First-principles data

At the r²SCAN level, Li3CaSbO5(21-1) [P-1] shows a specific surface energy of 0.84 J/m2.

At the r²SCAN level, LiGaSi2Se6(110) [Cc] shows a specific surface energy of 0.24 J/m2.

At the r²SCAN level, Ti2SnO6(100) [P42/mnm] shows a specific surface energy of 1.03 J/m2.

According to r²SCAN, K2Ba2Mg7Ga4F24(100) [Fd-3m] has a specific surface energy of 0.48 J/m2.

At the r²SCAN level, cubic double perovskite NaBa2OsO6(110) (outermost layer 2 O, subsurface NaBa2OsO2) shows a specific surface energy of 0.74 J/m2.

At the r²SCAN level, Sr3WN3(10-10) [P63/m] shows a specific surface energy of 0.74 J/m2.

According to r2SCAN+rVV10, La2Te(112) [I4/mmm] has a specific surface energy of 0.88 J/m2.

According to r²SCAN, B20 FeSi(210) has a specific surface energy of 2.30 J/m2.

According to r2SCAN+U+rVV10, C20H28CoNa2O26(111) [P-1] (outermost layer HO3, subsurface CH5O) has a specific surface energy of 0.20 J/m2.

At the r2SCAN+rVV10 level, the (114) surface of V5Ru2Os [I4/mmm] shows a specific surface energy of 3.35 J/m2.

According to LDA, Mo2RuCu(110) [P4mm] (slab thickness = 4.5 Å) (remark: doubtful: it includes the strain energy of another functional's geometry) has a specific surface energy of 2.26 J/m2.

According to GGA-PBEsol, the (100) surface of HfTiNb2Ge2 [I4mm] (7.6 Å film) has a specific surface energy of 2.40 J/m2.

According to GGA-PBEsol, the (100) surface of ZrNbNO3 [P21] (14.9 Å film) (remark: doubtful: the cell isn't fully relaxed) has a specific surface energy of 1.27 J/m2.

According to r²SCAN, black ZnP2(110) (outermost layer 2 Zn, subsurface ZnP) has a specific surface energy of 0.62 J/m2.

At the r2SCAN+rVV10 level, double perovskite La2MgZrO6(010) shows a specific surface energy of 1.47 J/m2.

At the r2SCAN+rVV10 level, MgPdO3(001) [C2/m] shows a specific surface energy of 1.18 J/m2.

At the r²SCAN level, CuPt-ordered InGaSb2(11-20) shows a specific surface energy of 0.45 J/m2.

At the GGA-PBEsol level, the (100) surface of In5N2P2Sb [I-4m2] (7.8 Å film) shows a specific surface energy of 0.55 J/m2.

According to r²SCAN, BiCuOTe(100) [P4/nmm] (outermost layer BiCuOTe, subsurface BiCuOTe) has a specific surface energy of 0.36 J/m2.

At the r²SCAN level, the (321) surface of W [Im-3m] shows a specific surface energy of 3.81 J/m2. In the lab, W (Im-3m) shows a mean surface energy of 3 J/m².

According to r²SCAN, the (100) surface of PtHg2 [P4/mmm] (ending in half a plane of Hg over PtHg) has a specific surface energy of 0.64 J/m2.

At the r²SCAN level, MnCo3(30-31) [P63/mmc] (remark: perhaps lowered by a distortion) shows a specific surface energy of 1.17 J/m2.

At the r²SCAN level, CuGaSiSe4(100) [I-4] (outermost layer a half layer of Se, subsurface CuGaSi) shows a specific surface energy of 0.44 J/m2.

According to GGA-PBEsol, the (0001) surface of ScPt3Ga3 [R-3] (11.7 Å film) has a specific surface energy of 1.40 J/m2.

According to r2SCAN+rVV10, the (01-12) surface of Tl3AsS3 [R3m] has a specific surface energy of 0.30 J/m2.

According to r²SCAN, the (10-11) surface of Ta2GaC MAX phase [P63/mmc] has a specific surface energy of 2.33 J/m2.

At the r²SCAN level, HfSnGe2O8(010) [Imm2] (slab thickness = 9.9 Å) shows a specific surface energy of 1.14 J/m2.

According to r2SCAN+U+rVV10, CuCrO4(001) [Imma] has a specific surface energy of 0.34 J/m2.

At the r²SCAN level, the (011) surface of PuCoAl [Amm2] (ending in Pu over Co, Al and PuCoAl) shows a specific surface energy of 1.54 J/m2.

At the r2SCAN+rVV10 level, Cd4TeSe2S(103) [I-42m] shows a specific surface energy of 0.61 J/m2.

At the r²SCAN level, Hf3Cu4Sn4(31-1) [Cm] shows a specific surface energy of 1.43 J/m2.

At the r²SCAN level, Pd2In3Sn(110) [Pn-3m] shows a specific surface energy of 0.86 J/m2.